When Sr₂Ir₃CuSn₄ (P4̄m2) is calculated with r²SCAN, the interband imaginary permittivity ε″ at 0.5 eV is 84, the interband imaginary permittivity ε″ at 0.75 eV is 59, the interband imaginary permittivity ε″ at 1 eV is 37, the interband imaginary permittivity ε″ at 1.25 eV is 25, the interband imaginary permittivity ε″ at 1.5 eV is 19 and the interband imaginary permittivity ε″ at 2 eV is 11.

When Ba2Pt4AgAs3 (P-4m2) is calculated with r²SCAN, the interband imaginary permittivity ε″ at 0.5 eV is 30, the interband imaginary permittivity ε″ at 0.75 eV is 24, the interband imaginary permittivity ε″ at 1 eV is 17, the interband imaginary permittivity ε″ at 1.25 eV is 12, the interband imaginary permittivity ε″ at 1.5 eV is 12 and the interband imaginary permittivity ε″ at 2 eV is 14.